Calculated properties

compound; symmetry; method; remark; total spin moment [μB/formula unit]
BiYS₂I₂; Pmm2, orthorhombic; r²SCAN+D4; -; 0.00
Sr3Al2Ge2; Immm; r2SCAN meta-GGA; -; 0.00
CoCr₃Na₄O₈; P2/m, monoclinic; r2SCAN meta-GGA; another spin order may be lower; 3.01
Mg20Sb13; C2/m; r²SCAN+rVV10; the magnetic order is undecided; 0.65
TiZn₁₆Ge₈Si₇N₃₂; P1, triclinic; r²SCANh; -; 0.00
CsCON; R-3c, rhombohedral; r2SCAN meta-GGA; -; 0.00
AlBC; P2₁/m, monoclinic; DFT (PBE); -; 0.00
Rh2Se3; Pbcn; r²SCAN+rVV10; -; 0.00
CaNaBr₃; R-3, rhombohedral; r2SCAN meta-GGA; -; 0.00
MnLi₂Cl₄; Fmmm, orthorhombic; DFT-LDA; -; 0.00
P₄S₁₀; R3, rhombohedral; r²SCAN+rVV10; -; 0.00
MnSi2; P6222; r²SCAN+rVV10; -; 1.00
RuMgO₃; R3c, rhombohedral; DFT (PBE); another spin order may be lower; 1.99
RbMn2CuAs2; P4/nmm; r²SCAN+rVV10; -; 0.00
W2TaReS8; P-6m2; DFT-LDA; -; 0.00
AlBe₂LiO₄; R-3m, rhombohedral; r²SCANh; -; 0.00
SrSb; P6₃/mmc, hexagonal; r2SCAN meta-GGA; -; 0.00
InLiTe₂; Pmc2₁, orthorhombic; r²SCAN+rVV10; -; 0.00
BiGd₂O₂; Fmmm, orthorhombic; HSE06 hybrid DFT; another spin order may be lower; 14.0
K₂MgC₂O₆; R-3m, rhombohedral; r²SCAN+rVV10; -; 0.00
Mo₂CaO₇; Cmc2₁, orthorhombic; r²SCAN+U; -; 0.00
TiMoZrTe₆; R3, rhombohedral; rVV10; another spin order may be lower; 1.43
SnUP₂; P4/nmm, tetragonal; DFT (PBE); -; 2.33
cubic HgCsCl₃; -; r2SCAN meta-GGA; -; 0.00
W₂Al₃Na₃O₁₂; Ia-3d, cubic; r2SCAN meta-GGA; -; 0.00
ZrMgRbF₇; P2₁/m, monoclinic; r2SCAN meta-GGA; -; 0.00
WReSe3Te; P3m1; DFT-LDA; -; 0.00
AlFeMnTi; F-43m, cubic; DFT-LDA; -; 1.98
V₄SiCO₈; P-1, triclinic; r²SCAN+U; -; 2.00
Ta2Re2Si; P-3m1; r2SCAN meta-GGA; -; 0.00
GaSbO4; Cmmm; r²SCAN+rVV10; -; 0.00
Ti₂ScCsO₆; Imm2, orthorhombic; r2SCAN meta-GGA; -; 0.00